According to r²SCAN, CuAuGa2S4 in I-4, tetragonal has a magnitude of the S quadrupole coupling constant of 10.4 MHz and a maximum sulfur nuclear quadrupole resonance (NQR) frequency of 5.90 MHz.